Computed values

crystal; space group; system; method; E_ads(O) from HSE06 [eV]; E_ads(S) from HSE06 [eV]; E_ads(O) − E_ads(S) (HSE06) [eV]
CdZn3Sb2N6; P21; (001) surface; the study of adsorption in HSE06 (starting from r²SCAN+rVV10's structures); 2.36; 0.00; 2.36